ZrTi₂O (Cmmm) / r²SCAN / unit cell volume (Z = 2): 118.4 Å³ / volume per atom: 14.80 Å³
WN (P6₃/mmc) / GGA-PBEsol / unit cell volume (Z = 4): 79.79 Å³
Hf₅CN₄ (C2/m) / r²SCAN / unit cell volume (20 atoms): 235.6 Å³
SnH (P4₂/mmc) / GGA-PBE / unit cell volume: 68.17 Å³ / number of formula units Z: 2
SrSn2 (P-3m1) / SG4 / unit cell volume: 95.65 Å³ / number of formula units Z: 1
Hf₂Si₂PSe (P4/nmm) / r²SCAN / unit cell volume (Z = 2): 216.1 Å³
Ni₂ZnSb (Fm3̄m) / LDA / unit cell volume (16 atoms): 210.2 Å³
Ba₂MgZnN (P4/mmm) / GGA-PBEsol / unit cell volume (5 atoms): 132.4 Å³
Be₂(BO₃)F (R3̄c) / GGA-PBE / unit cell volume (hexagonal axes): 437.6 Å³ / number of atoms in the cell: 42 / volume per atom: 10.42 Å³
TiPdGe (P6̄m2) / r²SCAN / unit cell volume (3 atoms): 46.02 Å³
AlB2-type HfB2 (P6/mmm) / HSE06 / unit cell volume (Z = 1): 29.60 Å³ / volume per atom: 9.867 Å³
ordered Ge₁.₅Si₁.₅N₄ (P31c) / PET-OMAD-S (machine-learned potential) / unit cell volume: 318.9 Å³ / number of atoms in the cell: 28 / volume per atom: 11.39 Å³
La₃NiAg₂ (P4/mmm) / MACE-MPA-0 (machine-learned potential) / unit cell volume (Z = 1): 156.8 Å³
Ni₄GeSi (C2/m) / GGA-PBE / unit cell volume: 275.9 Å³ / number of formula units Z: 4
Mg₃Au (P6₃/mmc) / EAM (force field) / unit cell volume (Z = 2): 181.7 Å³
Sc3MgIn4 (I4/mmm) / r²SCAN+rVV10 / unit cell volume: 349.4 Å³ / number of formula units Z: 2 / volume per atom: 21.84 Å³
Al6Ge5 (R-3c) / r²SCANh / unit cell volume (hexagonal axes, Z = 6): 1319 Å³
24R-SiC (R3m) / vdW-DF-C09 / unit cell volume (hexagonal axes): 507.7 Å³ / number of atoms in the cell: 48
CsAgPSe₃ (P2₁/c) / r²SCAN+rVV10 / unit cell volume (24 atoms): 706.8 Å³ / volume per atom: 29.45 Å³
CaSrZr2O6 (Amm2) / GGA-PBEsol / unit cell volume: 282.0 Å³ / number of formula units Z: 2
MoSi2-type Ti2Pd (I4/mmm) / r²SCAN+SOC / unit cell volume (6 atoms): 95.56 Å³
Ti₃NiSi₄ (Pmc2₁) / rSCAN / unit cell volume: 226.8 Å³ / number of formula units Z: 2
MgCd₂Te₃ (Cmc2₁) / CAM-B3LYP / unit cell volume: 836.0 Å³ / number of atoms in the cell: 24 / volume per atom: 34.83 Å³
LiRh₂In (Fm3̄m) / r²SCAN+SOC / unit cell volume: 236.0 Å³ / number of atoms in the cell: 16